Formula; Space group; Functional; Remark; Result
rhombohedral WLuMg2O6; R3, #146; DFT-r2SCAN; -; "unit cell volume (hexagonal axes, Z = 3) 338.5 Å³; volume per atom 11.28 Å³"
triclinic Pb2V2O11Se2; P-1, #2; revPBE+D3; D3 may have made this false; volume of the unit cell (Z = 2) 496.7 Å³